hybrid DFT (HSE06) predicts that rhombohedral BaCN2 has an electronic part of the relative permittivity (εel) of 3.06, a refractive index of 1.75, a birefringence of 0.260, a reflectance R (hν < Eg) of 0.074 and an optical polarizability of 7.79 Å³ per formula unit. r2SCAN+rVV10 with HSE06 band edges predicts that an O monovacancy in tetragonal PbO (defect formation energy minimized over growth conditions) (remark: further charges may be stable) has a defect formation energy of the +2 charge state for EF at the valence band edge of -1.52 eV, a defect formation energy of the +1 charge state for EF at the valence band edge of -0.13 eV and a defect formation energy of the 0 charge state for EF at the valence band edge of 1.18 eV. r2SCAN+rVV10 predicts that Rb3U2ZrSe6 in C2/m has an EFG tensor eigenvalue Vzz for Zr of -4.32 ×10²¹ V/m², a ηQ(Zr) of 0.03, a magnitude of CQ(Zr) of 18.4 MHz and a highest ν_NQR(Zr) of 5.51 MHz. DFT (r2SCAN) gives BaGa2Ge2 in Cmcm an avg. Bader charge (Ba) of 1.31 e, an avg. Bader charge (Ga) of -0.03 e and an avg. Bader charge (Ge) of -0.62 e. PBEsol+DMFT predicts that a neutral Hf vacancy in HfVCo4 in F-43m (24-atom cell) has a maximum long-time d-shell magnetic moment in the paramagnetic phase of 0.439 μ_B and a maximum instantaneous local moment of a d shell of 2.025 μ_B. MACE-MPA-0 (machine-learned potential) gives AgCu2AlTe4 in I-42m a compression modulus of 45 GPa. r2SCAN+rVV10 gives HgCdAs2P2 in C2 a ΔHf of -0.1 eV per atom. DFT (r2SCAN) predicts that MgIn2IrO6 in R3 has a magnetization M of 0.0 Bohr magnetons per atom. r2SCAN+rVV10 gives C16H20N2O2 in P1 an energy above the hull (EAH) of 133 meV/atom, a cohesive energy of the solid of 4.82 eV per atom and a D_calc of 1.37 g/cm³. DFT (r2SCAN) gives Mg5MoRh6 in Immm an elastic constant C44 of 84.7 GPa, an elastic constant C55 of 61.0 GPa and an elastic constant C66 of 80.2 GPa. r2SCAN+rVV10 gives Sc7Ge2Te2 in Imm2 a ΔHf of -0.9 eV per atom. r2SCAN+U+rVV10 gives MnTcBr6 in P-31m an EFG tensor eigenvalue Vzz for Mn of -0.52 ×10²¹ V/m², a ηQ(Mn) of 0.04, a magnitude of CQ(Mn) of 4.17 MHz, a highest ν_NQR(Mn) of 1.25 MHz, an EFG tensor eigenvalue Vzz for Tc of 0.59 ×10²¹ V/m² and a ηQ(Tc) of 0.05. DFT (r2SCAN) gives Sr3IrZn in Pmmn a reflectance dip wavelength of 470 nm and a reflectance at the local minimum of the reflection spectrum of 42 %. DFT (r2SCAN) predicts that a CaPdGa(201) slab in Pnma has an E_surf of 1.0 J/m2. hybrid DFT (HSE06) gives NaGaGe in P63/mmc a computed bandgap of 0.7 eV. rVV10 predicts that C24H16F4I2N2 in P-1 (+2.4% uniaxial strain along [010], other dimensions held) has an E(ε) − E(0) of 0.310 meV/atom and a tension-positive uniaxial stress of 0.353 GPa.